Calculated properties

Calculations on tetragonal HfSrO₃ with MACE-MPA-0 (machine-learned potential) yield a unit cell volume of 278.9 Å³ and a number of formula units Z of 4. Calculations on CdCs₂GeS₄ in Fddd with r2SCAN+rVV10 yield a unit cell volume of 2037 Å³ and a number of formula units Z of 8. With LDA, we obtain for CoNiAl2 in P4/mmm (remark: doubtful) a conventional cell volume (Z = 1) of 44.85 Å³. With r2SCAN, we obtain for Ca₂BaLi in P4mm a unit cell volume (Z = 1) of 171.8 Å³. With r2SCAN+SOC, we obtain for Al₂Hg in Fm3̄m a volume of the unit cell (12 atoms) of 240.8 Å³. Calculations on Ti₈Cs₃O₁₆ in Cm with r2SCAN yield a unit cell volume of 881.8 Å³, a number of atoms in the cell of 54 and a volume per atom of 16.33 Å³. Calculations on Ge5Si3 in P3m1 with Tersoff (force field) yield a unit cell volume of 172.8 Å³ and a number of formula units Z of 1. Calculations on Sn₄PdK₄ in I4̄ with r2SCAN yield a volume of the unit cell (Z = 2) of 776.2 Å³. With r2SCAN+U, we obtain for Cr₃KO₈ in C2/m a unit cell volume of 355.4 Å³, a number of formula units Z of 2 and a volume per atom of 14.81 Å³. Calculations on Cd₃MgTe₄ in P3m1 with PET-OMat-S (machine-learned potential) yield a conventional cell volume of 287.1 Å³ and a number of atoms in the cell of 8. With MS-B86bl, we obtain for idealized high-cristobalite GaPO₄ a unit cell volume (Z = 4) of 454.8 Å³. With PBE, we obtain for GeSb2SeTe3 in Imm2 a unit cell volume (Z = 2) of 457.7 Å³.